DFT results

Formula, Space group, System, Functional, Result, lab value
CsNa8B21O36, I-4, "Si on B's site, site 8g at 0.12 0.77 0.17", hybrid DFT (HSE06), (−/+) CTL above the VBM 5.57 eV; (−/+) CTL below the CBM 0.98 eV, -
V₇Ge, I4/mmm, -, DFT (r2SCAN), formation energy -0.15 eV/atom, -
ZnMn₂As₂, P-3m1, -, r2SCAN0, formation energy -0.45 eV/atom, -
KAmSe2, R-3m, -, r2SCAN+rVV10, EFG Vzz (K) -1.16 ×10²¹ V/m²; EFG asymmetry (K) 0.00; K quadrupolar coupling magnitude 1.69 MHz; highest zero-field quadrupole resonance frequency of the K nuclei 0.847 MHz; EFG Vzz (Se) 2.18 ×10²¹ V/m²; EFG asymmetry (Se) 0.00, -
HfAgCsF₆, P312, -, PET-MAD-S 1.6 (machine-learned potential), lowest optical phonon frequency at Γ (imaginary shown as negative) 31.21 cm-1, -
Nb₄Mg₂K₂O₁₃, C2/m, -, DFT (r2SCAN), energy separation between the two highest valence bands 0.01 eV, -
YPb₂SbO₆, C2/c, -, DFT (r2SCAN), calculated smallest direct gap including spin–orbit coupling (SOC) 3.03 eV, -
VTa₉O₂₅, I-4, "substitutional thulium on the tantalum site, site 8g at 0.12 0.68 1.0, in the growth that favours it most", r2SCAN with HSE06 band edges, defect formation energy with EF halfway between the VBM and CBM 2.31 eV, -
Sn₄TaTi, I4/mcm, -, DFT (r2SCAN), mean atoms-in-molecules (AIM) charge on Ti 1.14 e; mean atoms-in-molecules (AIM) charge on Ta 0.44 e; mean atoms-in-molecules (AIM) charge on Sn -0.39 e, -
V₆PdPtGe₄, Pm, -, DFT (r2SCAN), formation energy -0.29 eV/atom, -
Sr2NiSn6, Amm2, -, DFT (r2SCAN), calculated energy band gap 0.00 eV, -
C₁₂H₁₂N₂S₂, P2₁, -, r2SCAN+rVV10 shifted to the HSE06 gap, refractive index at 589 nm for light polarized along b 1.66; principal index of refraction at λ = 589 nm with vibration direction 26° from c 1.90; index of refraction at 37° to the a-axis for a wavelength of 589 nm 2.27, -
InCd₂NaTe₄, I-42m, -, r2SCAN+rVV10 shifted to the HSE06 gap, calculated onset energy in excess of the band gap Eg 0.11 eV; photon energy hν at the 10 per micron onset of direct absorption 2.75 eV; direct contribution to the absorption coefficient at 589 nm 3.7 per μm; limiting efficiency of a 0.5-micrometre-thick solar cell based on the direct absorption spectrum 24.5 %, -
Péligot's salt (potassium chlorochromate), -, -, DFT (r2SCAN), upper limit of the phonon spectrum 1045 cm-1; zone-center wavenumber νLO of the highest longitudinal mode 1045 cm-1; average phonon frequency 325 cm-1; ΘD from the first moment of the phonon DOS 623 K; largest phonon DOS gap 485 cm-1; zero-point energy 60.4 meV/atom, -
Sn₄AsSe₃, I4/mmm, -, r2SCAN+rVV10, EFG Vzz (As) -4.51 ×10²¹ V/m²; EFG asymmetry (As) 0.00; As quadrupolar coupling magnitude 33.9 MHz; highest zero-field quadrupole resonance frequency of the As nuclei 16.9 MHz, -
Ba₈PN₂, C2/m, -, r2SCAN+rVV10, bulk modulus B 8 GPa, -
MnW₂Ti₂, I4/mmm, -, DFT (r2SCAN), EFG Vzz (Ti) 0.35 ×10²¹ V/m²; EFG asymmetry (Ti) 0.00; Ti quadrupolar coupling magnitude 2.11 MHz; highest zero-field quadrupole resonance frequency of the Ti nuclei 0.453 MHz; EFG Vzz (W) 3.07 ×10²¹ V/m²; EFG asymmetry (W) 0.00, -
NiLa₂O₄, Cmce, Ni 2p3/2 XPS peak, hybrid DFT (HSE06), core-level binding energy referenced to the VBM 851.22 eV, -
GaAuNi₃La, P2/m, -, DFT (r2SCAN), stiffness matrix element C46 -14.4 GPa, -
magnesium iron hydride (Mg₂FeH₆), Fm-3m, -, PET-OMat-S (machine-learned potential), formation energy -0.31 eV/atom, formation enthalpy = -232.2 kJ/mol
NpSrLi₂Cl₈, P2/m, -, r2SCAN+rVV10, hole effective mass along a* 6.3 m₀; hole eff. mass (c direction) 15 m₀; mh* along b 30 m₀, -
ScInS3, Cmc21, "Mg on In's site, in the growth that favours it most", r2SCAN+rVV10 with HSE06 band edges, defect formation energy with EF halfway between the VBM and CBM 0.41 eV, -
C₅H₁₂ClN, P2₁/c, -, r2SCAN+rVV10, electron effective mass 3.90 m₀, -
Ga₂PtBa₈, C2/m, -, r2SCAN+rVV10, shear modulus 5.8 GPa; Young's modulus of elasticity 14.9 GPa; Poisson's ratio 0.29; volumetric mass density 4.47 g/cm³; bulk modulus (K) 11.8 GPa; elastic anisotropy index Aᵁ 0.69, -